Calculated properties

Ba2YPdO6 (Fm-3m) / r²SCAN (remark: metallic, and in good metals electrons carry most of the heat) / Pugh's ductility index (B/G) 1.88 / longitudinal speed of sound 6.10 km/s / S-wave velocity V_S 3.41 km/s / mean sound velocity v_m 3.79 km/s / Debye temperature θ_D 463 K / minimum lattice thermal conductivity 1.2 W/m-K
MgGa2Te2Se2 (P1) / r²SCAN+rVV10 / Pugh's ductility index (B/G) 1.87 / longitudinal speed of sound 3.54 km/s / S-wave velocity V_S 1.98 km/s / mean sound velocity v_m 2.20 km/s / Debye temperature θ_D 215 K / minimum lattice thermal conductivity 0.45 W/m-K
SrTiV2O8 (C2/m) / r²SCAN / Pugh's ductility index (B/G) 1.72 / longitudinal speed of sound 5.60 km/s / S-wave velocity V_S 3.21 km/s / mean sound velocity v_m 3.56 km/s / Debye temperature θ_D 436 K / minimum lattice thermal conductivity 1.1 W/m-K
Hf3Zr2Al (Cmmm) / r²SCAN (remark: metallic, and in good metals electrons carry most of the heat) / Pugh's ductility index (B/G) 2.17 / longitudinal speed of sound 4.17 km/s / S-wave velocity V_S 2.23 km/s / mean sound velocity v_m 2.49 km/s / Debye temperature θ_D 267 K / minimum lattice thermal conductivity 0.62 W/m-K